formula, functional, remark, k_AF (T = 300 K) [W m-1 K-1], thermal diffusivity coefficient at 300 K [mm²/s]
amorphous Ta92Zr8 oxide, r²SCAN+rVV10, a learned potential made the glass; this method failed its lab check; its conductivities tend to be low, 0.694, 0.311
amorphous Ge₁₁Sb₂₅Se₆₄ (at.%), r²SCAN+rVV10, a learned potential made the glass; this method failed its lab check; its conductivities tend to be low, 0.152, 0.117
amorphous Hf37Ta31Al25Zr7 oxide, r²SCAN+rVV10, a learned potential made the glass; this method failed its lab check; its conductivities tend to be low, 0.775, 0.326
amorphous Ge₄₁As₂₀Te₃₉ (at.%), r²SCAN+rVV10, a learned potential made the glass; this method failed its lab check; its conductivities tend to be low, 0.164, 0.121
amorphous Sb₃₅Te₃₀Se₃₅ (at.%), r²SCAN+rVV10, a learned potential made the glass; this method failed its lab check; its conductivities tend to be low, 0.162, 0.132
amorphous In61Si28Sn11 oxide, r²SCAN+rVV10, a learned potential made the glass; this method failed its lab check; its conductivities tend to be low, 0.633, 0.277
amorphous Ge₄₈Te₃₇S₁₅ (at.%), r²SCAN+rVV10, a learned potential made the glass; this method failed its lab check; its conductivities tend to be low, 0.179, 0.128
amorphous Sb55In13Se32, r²SCAN+rVV10, a learned potential made the glass; this method failed its lab check; its conductivities tend to be low, 0.180, 0.135
amorphous (Bi₂O₃)₀.₆₂₇(Al₂O₃)₀.₁₉₁(SiO₂)₀.₁₈₂, r²SCAN+rVV10, a learned potential made the glass; this method failed its lab check; its conductivities tend to be low, 0.503, 0.248
amorphous Hf₀.₇₆Y₀.₁₈La₀.₀₆O₁.₂₇₆N₀.₄₀₃, r²SCAN+rVV10, a learned potential made the glass; this method failed its lab check; its conductivities tend to be low, 0.791, 0.332
amorphous Al79Zr21 oxynitride with 25% N, r²SCAN+rVV10, a learned potential made the glass; this method failed its lab check; its conductivities tend to be low, 1.26, 0.515
amorphous (HfO₂)₀.₈₇₂(MgO)₀.₁₀₃(La₂O₃)₀.₀₂₆, r²SCAN+rVV10, a learned potential made the glass; this method failed its lab check; its conductivities tend to be low, 0.843, 0.329
amorphous (La₂O₃)₀.₅(Ta₂O₅)₀.₅, r²SCAN+rVV10, a learned potential made the glass; this method failed its lab check; its conductivities tend to be low, 0.692, 0.313
amorphous Sb36Ge10Te54, r²SCAN+rVV10, a learned potential made the glass; this method failed its lab check; its conductivities tend to be low, 0.153, 0.130
amorphous Ge₅Sb₁₃Te₇₆S₆ (at.%), r²SCAN+rVV10, a learned potential made the glass; this method failed its lab check; its conductivities tend to be low, 0.145, 0.126
amorphous Si62H22B16 at 1.981 g/cm³, r²SCAN+rVV10, a learned potential made the glass; this method failed its lab check; its conductivities tend to be low, 0.560, 0.326